Calculated properties

Within r2SCAN+rVV10, KNaMn₂O₄ (space group No. 59) is found to have a volume of the conventional unit cell of 188.6 Å³ and a number of formula units Z of 2.

Within r2SCAN+rVV10, CdZnO₂ (space group No. 122) is found to have a volume of the conventional unit cell of 218.9 Å³ and a number of atoms in the cell of 16.

RhNiP (space group No. 129) was studied in vdW-DF3-opt1, where its volume of the conventional unit cell equals 71.19 Å³ and its number of atoms in the cell equals 6.

TlGeI₂Cl (space group No. 9) was studied in r2SCAN+rVV10, where its volume of the conventional unit cell equals 712.2 Å³, its number of formula units Z equals 4 and its volume per atom equals 35.61 Å³.

Within PBEsol, Mg₄TeSeS₂ (space group No. 8) is found to have a volume of the conventional unit cell of 412.8 Å³, a number of atoms in the cell of 16 and a volume per atom of 25.80 Å³.

Within PBEsol, ZrTiAs2 (space group R3m) is found to have a volume of the conventional unit cell (hexagonal axes) of 221.4 Å³ and a number of atoms in the cell of 12.

Within r2SCAN, CaMg₆Zn₆ (space group No. 191) is found to have a volume of the conventional unit cell of 241.8 Å³ and a number of atoms in the cell of 13.

CoO (space group No. 131) was studied in r2SCAN+U, where its volume of the conventional unit cell (4 atoms) equals 46.72 Å³.

Within HSE06, L12 PtCo₃ is found to have a volume of the conventional unit cell of 51.70 Å³ and a number of formula units Z of 1.

Cu₂NiSiS₄ (space group No. 121) was studied in SevenNet-l3i5 (machine-learned potential) (remark: not the ground state), where its volume of the conventional unit cell equals 279.5 Å³ and its number of formula units Z equals 2.

Y3SiN (space group Cmcm) was studied in PBEsol, where its volume of the conventional unit cell equals 403.0 Å³ and its number of atoms in the cell equals 20.

YScAuGa (space group No. 215) was studied in PET-MAD-S 1.6 (machine-learned potential), where its volume of the conventional unit cell equals 337.7 Å³ and its number of atoms in the cell equals 16.